{"formula": "TiPd9Bi2", "sg": "P4/mmm", "xc": "r2SCAN meta-GGA", "nearest-neighbour spacing d(Pd–Pd) [Å]": 2.72, "shortest Ti–Pd bond length [Å]": 2.72, "shortest Pd–Bi bond length [Å]": 2.85}
{"formula": "Cd3Se2S", "sg": "Cc", "case": "point defect F_Se, Wyckoff position 4a at (0.38, 0.25, 0.63), chemical potentials most favourable to the defect", "xc": "r2SCAN+rVV10 with HSE06 band edges", "formation energy with the Fermi level at midgap [eV]": 0.70}
{"formula": "La2Pd5Cu2", "sg": "P4/mmm", "xc": "r2SCAN meta-GGA", "La 5d projected DOS at the Fermi level (states/eV per La atom)": 0.33, "La 4f projected DOS at the Fermi level (states/eV per La atom)": 0.065, "Pd 4d projected DOS at the Fermi level (states/eV per Pd atom)": 0.12, "Cu 3d projected DOS at the Fermi level (states/eV per Cu atom)": 0.10}
{"formula": "LaRhPt", "sg": "Imma", "xc": "r2SCAN meta-GGA", "CIE 1976 lightness": 80, "CIE 1976 a* coordinate": 4, "CIE 1976 b* coordinate": 5, "chroma in the CIE L*a*b* colour space": 7}
{"formula": "Ti2Zn2In", "sg": "P4/m", "xc": "r2SCAN+rVV10", "site magnetic moment (max.) [Bohr magnetons]": 0.51, "magnetization [T]": 0.00, "unsigned degree of spin polarisation at E_F [%]": 0.00, "energy change from FM to the most stable non-FM ordering [meV per magnetic atom]": -8}
{"formula": "rhombohedral perovskite PrAlO3", "xc": "r2SCAN meta-GGA", "hole eff. mass (ab plane) [mₑ]": 2.0, "hole eff. mass (c direction) [mₑ]": 1.9}
{"formula": "KRh(SO4)2", "sg": "C2/m", "xc": "r2SCAN meta-GGA", "S-site V_zz [×10²¹ V/m²]": -2.68, "S-site field-gradient asymmetry parameter": 0.23, "S quadrupolar coupling constant C_Q (absolute value) [MHz]": 4.49, "highest NQR transition frequency for S [MHz]": 2.27}
{"formula": "BaIrGa3(010) surface", "sg": "Imma", "xc": "r2SCAN meta-GGA", "surface energy [J/m^2]": 0.83}
{"formula": "LaMg3Pd", "sg": "P21/m", "xc": "r2SCAN meta-GGA", "450 nm reflectance [%]": 59, "550 nm reflectance [%]": 64, "633 nm reflectance [%]": 68, "650 nm reflectance [%]": 68}
{"formula": "LaY2N3", "sg": "C2/m", "case": "n-type carriers", "xc": "r2SCAN + spin-orbit coupling", "remark": "The undoped crystal's own electrons and holes change the coefficient by 10 μV/K or more up to 10¹⁸ per cm³ at 600 K and up to 10¹⁹ at 900 K, and the second set's often at heavier doping and lower temperature too. Those values hang on the gap, and on giving electrons and holes the same relaxation time. r2SCAN usually makes a gap too narrow. HSE06 gives these bands a gap of 1.04 eV", "Seebeck coefficient at 900 K and a carrier concentration of 1e+18 cm⁻³ [uV/K]": -214, "Seebeck coefficient at 900 K and a carrier concentration of 1e+19 cm⁻³ [uV/K]": -327, "Seebeck coefficient at 900 K and a carrier concentration of 1e+20 cm⁻³ [uV/K]": -206, "Seebeck coefficient at 900 K and a carrier concentration of 1e+21 cm⁻³ [uV/K]": -67}
{"formula": "Sr4Ag3Al", "sg": "Pmm2", "xc": "r2SCAN meta-GGA", "V/N [Å³/atom]": 32.2}
{"formula": "3R-NbS2", "sg": "R3m", "xc": "r2SCAN+rVV10", "sliding energy barrier [meV Å⁻²]": 1.55, "sliding energy barrier (higher value if there are two interlayer gaps) [meV Å⁻²]": 1.55}
{"formula": "Sm3FeO6", "sg": "Cmc21", "xc": "r2SCAN+U", "electron occupation of the 5d subshell per samarium atom": 1.2, "occupied Sm 5d band center relative to the valence band maximum [eV]": -2.38, "electron occupation of the 3d subshell per iron atom": 5.7, "occupied Fe 3d band center relative to the valence band maximum [eV]": -4.90, "electron occupation of the 2p subshell per oxygen atom": 5.0, "occupied O 2p band center relative to the valence band maximum [eV]": -1.84}
{"formula": "MgHg6Te7", "sg": "R3m", "xc": "r2SCAN meta-GGA", "calculated band gap E_g [eV]": 0.00}
{"formula": "Mn4CoRu3", "sg": "P4/mmm", "xc": "r2SCAN meta-GGA", "absorptive part of the interband relative permittivity at 3 eV": 22, "absorptive part of the interband relative permittivity at 5 eV": 9.2}
{"formula": "Ca4IrO6", "sg": "R-3c", "xc": "r2SCAN meta-GGA", "density [g/cc]": 5.32, "energy relative to the most stable decomposition products [meV atom⁻¹]": 30, "cohesive energy [eV atom⁻¹]": 5.55, "Fermi-level density of states [per eV per atom]": 0.07}
{"formula": "Ca2SnTe3", "sg": "I4/mmm", "case": "point defect V_Ca^{0}, at the Ca-rich extreme", "xc": "r2SCAN meta-GGA", "defect formation enthalpy ΔH_f [eV]": 3.71}
{"formula": "FeCrIrO6", "sg": "P-31c", "xc": "r2SCAN+U", "average phonon wavenumber [1/cm]": 379, "Debye temperature Θ_D based on the mean phonon frequency ⟨ω⟩ [K]": 727, "width of the largest phonon bandgap [1/cm]": 36, "zero-point energy correction [meV atom⁻¹]": 70.5, "specific heat at constant volume at 298 K [J/g·K]": 0.422}
{"formula": "Li2Tl2NpS4", "sg": "C2/m", "xc": "r2SCAN meta-GGA", "calculated band gap E_g [eV]": 1.11}
{"formula": "Na2UO2(BO3)", "sg": "Cmcm", "case": "(110) facet, O-terminated, with U beneath", "xc": "r2SCAN+U", "μ_loc (topmost U atoms) [Bohr magnetons]": 0.76}
{"formula": "NiRhO2", "sg": "R-3m", "xc": "r2SCAN+U", "CIE 1976 lightness": 80, "CIE 1976 a* coordinate": 4, "CIE 1976 b* coordinate": 21, "chroma in the CIE L*a*b* colour space": 21}
{"formula": "Sr2Sc2Sn2O", "sg": "I4/mmm", "xc": "r2SCAN meta-GGA", "450 nm reflectance [%]": 40, "550 nm reflectance [%]": 41, "633 nm reflectance [%]": 39, "650 nm reflectance [%]": 38}
{"formula": "Fe3Al", "sg": "Fm-3m", "xc": "r2SCAN meta-GGA", "magnetization [T]": 1.79, "spin polarization ratio at the Fermi level [%]": -71, "experiment": "saturation magnetisation = 1.1 T (293 K)"}
{"formula": "Ag2MnHCl6", "sg": "Pnnm", "xc": "r2SCAN+U", "Ag-site V_zz [×10²¹ V/m²]": 0.99, "Ag-site field-gradient asymmetry parameter": 0.09, "Mn-site V_zz [×10²¹ V/m²]": 7.02, "Mn-site field-gradient asymmetry parameter": 0.06, "Mn quadrupolar coupling constant C_Q (absolute value) [MHz]": 56.0, "highest NQR transition frequency for Mn [MHz]": 16.8}
{"formula": "MnFeBr4", "sg": "C2/m", "xc": "r2SCAN+U+rVV10", "Mn-site V_zz [×10²¹ V/m²]": 0.26, "Mn-site field-gradient asymmetry parameter": 0.49, "Mn quadrupolar coupling constant C_Q (absolute value) [MHz]": 2.10, "highest NQR transition frequency for Mn [MHz]": 0.603, "Fe-site V_zz [×10²¹ V/m²]": 20.4, "Fe-site field-gradient asymmetry parameter": 0.07}
{"formula": "TaRhGe", "sg": "F-43m", "xc": "r2SCAN meta-GGA", "bulk modulus divided by modulus of rigidity": 2.54, "longitudinal wave speed c_L [km/s]": 5.19, "S-wave velocity V_S [km/s]": 2.64, "average speed of sound [km/s]": 2.96, "Debye temperature T_D [K]": 340, "minimum lattice thermal conductivity κ_min [W/m·K]": 0.87}
{"formula": "W3Te2S4", "sg": "P3m1", "xc": "r2SCAN+rVV10 shifted to the HSE06 gap", "long-wavelength refractive index": 3.66, "ε_inf": 13.4, "589 nm refractive index": 3.80, "static electronic birefringence": 0.904, "Δn(589 nm)": 0.660, "direct absorption edge (α = 1 μm⁻¹) [eV]": 1.15}
{"formula": "Rb5Ce2GdS8", "sg": "C2/m", "xc": "r2SCAN+rVV10", "remark": "the magnetic order is undecided", "net spin moment [μ_B/atom]": 0.15}
{"formula": "Ca2Pd3O8", "sg": "R-3m", "xc": "r2SCAN + spin-orbit coupling", "SOC-induced valence-band spin splitting [meV]": 0.00, "coefficient α of the SOC-induced valence-band spin splitting [eV Å]": 0.00, "magnitude of the conduction-band spin splitting [meV]": 0.00, "conduction-band spin-splitting coefficient α [eV Å]": 0.00}
{"formula": "YPt2Cu", "sg": "I4/mmm", "xc": "HSE06 hybrid DFT", "density of states within about 0.2 eV of the Fermi energy [states/eV per atom]": 0.255, "⟨v_F⟩ [10⁵ m/s]": 8.116}
{"formula": "Zr2InCBi", "sg": "R3m", "xc": "r2SCAN meta-GGA", "V/N [Å³/atom]": 20.8}
{"formula": "amorphous Ga–Sb–Te (19 at.% Ga, 34 at.% Sb and 47 at.% Te)", "xc": "r2SCAN+rVV10", "remark": "a learned potential made the glass", "density [g/cc]": 5.722, "E [GPa]": 27.887, "average coordination number": 2.987, "bond length averaged over all bonds [Å]": 2.785, "per-atom formation energy [eV atom⁻¹]": -0.099}